KI(100) (Fm3̄m)/GaBO₃(101̄4) (R3̄c) interface
functional: r²SCAN+rVV10 with HSE06 band edges
VBO (KI relative to GaBO₃): 3.13 eV
CBO (KI relative to GaBO₃): 1.54 eV

indium gallium zinc oxide (ZnInGaO₄) in Cmcm, No. 63
functional: DFT (r2SCAN)
B/G: 2.77
v_l: 6.34 km s⁻¹
S-wave velocity V_S: 3.13 km s⁻¹
average elastic wave velocity v_m: 3.51 km s⁻¹
T_D: 458 K
lower limit of lattice thermal conductivity: 1.3 W/m·K

Al₂CuCa₂ in Immm, No. 71
functional: DFT (r2SCAN)
bulk elastic modulus: 49 GPa

Ti₅S₈ in Pm, No. 6
functional: r²SCAN+rVV10
volume: 18.1 Å3/atom

TaIr₃Ba₄O₁₂ in R3̄m, No. 166
functional: r²SCAN shifted to the HSE06 gap
theoretical E_onset − E_g: 0.42 eV
threshold energy for direct absorption of 10 per micrometer: 2.01 eV
photovoltaic efficiency limit of a 0.5 μm film from direct optical transitions: 19.4 %

Pt₂PdSrGe₂ in P3̄m1, No. 164
functional: DFT (r2SCAN)
absorption cross section per unit volume of a small sphere in water from 400 to 700 nm: 26 μm²/μm³
absorption cross section per unit volume of a small sphere in water from 700 to 1350 nm: 3.1 μm²/μm³

AlPd₄NiAs in P4/mmm, No. 123
functional: DFT (r2SCAN)
reflectivity (450 nm): 55 %
reflectivity (550 nm): 64 %
reflectivity (633 nm): 65 %
reflectivity (650 nm): 67 %

Co₄MgScB₄ in P4/mmm, No. 123
functional: DFT (r2SCAN)
ΔE_f: -0.38 eV atom⁻¹

FeCa₂SbO₆ in I4/m, No. 87
functional: r²SCAN+U
EFG tensor eigenvalue V_zz for Sb: 1.65 ×10²¹ V/m²
(V_xx − V_yy)/V_zz at the Sb site: 0.00
Sb quadrupolar coupling constant C_Q (absolute value): 21.7 MHz
highest pure quadrupole resonance frequency of antimony: 6.50 MHz

CuYLa₂S₅ in Pnma, No. 62
functional: hybrid DFT (HSE06)
theoretical energy gap: 1.52 eV

AlGaBaTe₄ in P4/nbm, No. 125, vacant tellurium site
functional: r²SCAN+rVV10 with HSE06 band edges
remark: further charges may be stable
ZPL energy for electron capture by the +1 charge state: 0.87 eV
Franck-Condon shift d_FC for capture of an electron by a center of charge +1: 0.59 eV
mean phonon energy ħω for electron capture at q = +1: 16 meV
lower limit of the Huang-Rhys parameter for electron capture at q = +1: 36.3
classical ΔE_b for nonradiative electron capture at charge +1: 0.03 eV

hexagonal lanthanum oxide in P3̄m1, No. 164, (011̄1) facet, slab: large
functional: the study of adsorption in HSE06+D4 (starting from r²SCAN's structures)
HSE06-D4 adsorption energy of OH: 1.13 eV